[r2SCAN] Ga2AlPAs2 (P3m1): unit-cell volume = 263.2 Å³, number of formula units Z = 2
[r2SCAN] Ti3Co2In3 (P-62m): unit-cell volume = 133.2 Å³, number of atoms in the cell = 8
[PET-OMAD-S (machine-learned potential)] YPbS2 (P4/mmm): unit-cell volume = 92.17 Å³, number of atoms in the cell = 4, volume per atom = 23.04 Å³
[r2SCAN] MgCd4O5 (R-3m): unit-cell volume (hexagonal axes) = 369.0 Å³, number of formula units Z = 3
[r2SCAN+rVV10] VHf2S2Se4 (C2): unit-cell volume (18 atoms) = 411.3 Å³, volume per atom = 22.85 Å³
[HSE06] molybdenum digermanide (P6_222): unit-cell volume = 133.4 Å³, number of formula units Z = 3
[PBEsol] CrB-type tantalum monoboride: unit-cell volume (Z = 4) = 88.80 Å³
[PET-MAD-S 1.6 (machine-learned potential)] Li2RuAl (F-43m): unit-cell volume = 212.9 Å³, number of formula units Z = 4
[PBEsol] TiPdSi4 (Amm2): unit-cell volume = 170.3 Å³, number of atoms in the cell = 12, volume per atom = 14.19 Å³
[r2SCAN] W2TiC3 (I4/mmm): unit-cell volume (12 atoms) = 124.0 Å³, volume per atom = 10.33 Å³
[r2SCAN+SOC] antiperovskite Ca3SnO (Pm-3m): unit-cell volume (5 atoms) = 112.5 Å³
[r2SCAN] NaLiCuOF2 (Amm2): unit-cell volume = 1619 Å³, number of atoms in the cell = 156